formula	space group	theory	result
Ag40PbSi7O32	Cm	r²SCANh	unit cell volume 2286 Å³; number of formula units Z 2
NbVCl6	#225	DFT-r2SCAN	unit cell volume (Z = 4) 917.0 Å³; volume per atom 28.66 Å³